Computed values

When KNbF6 in Fm-3m, #225 is calculated with PBE, the unit-cell volume (Z = 4) is 787.2 Å³. We ran PBEsol on Rb2NaLiS2 in P-4m2, #115 and found that its unit cell volume (6 atoms) is 151.2 Å³. We ran PET-OMAD-S (machine-learned potential) on ZrSc3B2C4 in Amm2, #38 and found that its volume of the conventional unit cell is 230.3 Å³ and its number of formula units Z is 2. We ran LDA on AuGaTe2 in P1, #1 and found that its unit cell volume is 103.3 Å³, its number of atoms in the cell is 4 and its volume per atom is 25.82 Å³. When PbSbTe2 in R-3m, #166 is calculated with r2SCAN, the unit cell volume (hexagonal axes, Z = 3) is 392.8 Å³ and the volume per atom is 32.73 Å³. We ran r2SCAN on PbHfF6 in Cmme, #67 and found that its unit cell volume (32 atoms) is 446.4 Å³. We ran MACE-MPA-0 (machine-learned potential) on Ti3V3MoCo in R-3, #148 and found that its conventional cell volume (hexagonal axes) is 682.3 Å³, its number of atoms in the cell is 48 and its volume per atom is 14.21 Å³. When Ga3Al2P5 in Imm2 is calculated with PBEsol, the volume of the conventional unit cell (20 atoms) is 405.2 Å³. We ran r2SCAN on MnRu3Co in I4mm, #107 (remark: not the ground state; doubtful) and found that its conventional cell volume is 132.3 Å³ and its number of formula units Z is 2. When CaO2 in C2/c, #15 is calculated with LDA, the cell volume (12 atoms) is 140.2 Å³. We ran r2SCAN on ZnNi2V2O8 in Cmce and found that its unit cell volume is 556.8 Å³ and its number of atoms in the cell is 52. We ran r²SCAN+rVV10 on Tb5Se6 in C2/m and found that its volume of the unit cell is 564.3 Å³, its number of atoms in the cell is 22 and its volume per atom is 25.65 Å³. When MgAl2Se2S2 in P2, #3 is calculated with r2SCAN, the volume of the conventional unit cell is 164.8 Å³ and the number of formula units Z is 1. We ran r2SCAN on Li3LuP2 in P-3m1, #164 and found that its volume of the unit cell is 92.58 Å³ and its number of atoms in the cell is 6. We ran SevenNet-l3i5 (machine-learned potential) on CaGe2 in I4/mmm, #139 and found that its unit cell volume (Z = 2) is 144.3 Å³. When In4AlP3Bi2 in I-4m2, #119 is calculated with AM05, the conventional cell volume (Z = 2) is 590.9 Å³. When BaFe4O7 in P63/m, #176 is calculated with r2SCAN (remark: not the ground state), the unit cell volume is 323.4 Å³, the number of atoms in the cell is 24 and the volume per atom is 13.48 Å³. When Sr4V2O4(Se2O5)(SeO3)4 in Fdd2, #43 is calculated with r²SCAN+D3, the cell volume V is 3857 Å³, the number of atoms in the cell is 264 and the volume per atom is 14.61 Å³. We ran r2SCAN on MnNiP6 in C2/m, #12 and found that its volume of the conventional unit cell is 477.1 Å³ and its number of atoms in the cell is 32. When TiSe in Pnma is calculated with r2SCAN, the unit-cell volume is 140.2 Å³, the number of atoms in the cell is 8 and the volume per atom is 17.52 Å³. We ran r2SCAN on Y2ScRh3Ni6 in C2/m, #12 and found that its cell volume V is 344.9 Å³ and its number of formula units Z is 2. When MgVF5 in C2/c, #15 is calculated with r²SCAN+U, the conventional cell volume (Z = 4) is 343.8 Å³. When Li2ClF in P4/mmm, #123 is calculated with r²SCAN+D3(BJ)-ATM, the volume of the conventional unit cell is 50.45 Å³, the number of formula units Z is 1 and the volume per atom is 12.61 Å³. When CH6Cl6N3Sb in P21/c is calculated with r²SCAN+rVV10, the volume of the conventional unit cell is 1114 Å³ and the number of atoms in the cell is 68. When K2UBr5 in Pnma is calculated with r²SCAN+U, the cell volume is 1053 Å³, the number of atoms in the cell is 32 and the volume per atom is 32.92 Å³. We ran r2SCAN on Zr3V4Fe2 in P-1, #2 and found that its volume of the conventional unit cell (Z = 2) is 288.2 Å³. We ran r2SCAN on PtGaGe in F-43m, #216 and found that its cell volume (12 atoms) is 212.6 Å³. We ran PBE on CsSr4Pt2Ag2 in Immm, #71 and found that its conventional cell volume (Z = 2) is 647.1 Å³ and its volume per atom is 35.95 Å³. When MoCrAt6 in R3, #146 is calculated with r²SCAN+rVV10, the cell volume V (hexagonal axes, Z = 3) is 908.2 Å³ and the volume per atom is 37.84 Å³. When C15H17FeI2N2O3 in P-1 is calculated with r²SCAN+rVV10, the volume of the conventional unit cell (Z = 2) is 868.0 Å³ and the volume per atom is 10.85 Å³. We ran r2SCAN on BaNa2La in P4/mmm, #123 and found that its unit cell volume (4 atoms) is 171.5 Å³ and its volume per atom is 42.89 Å³. We ran HSE06+D3 on In(NH3)2F3 in C2/m, #12 and found that its volume of the conventional unit cell is 228.2 Å³, its number of formula units Z is 2 and its volume per atom is 9.510 Å³.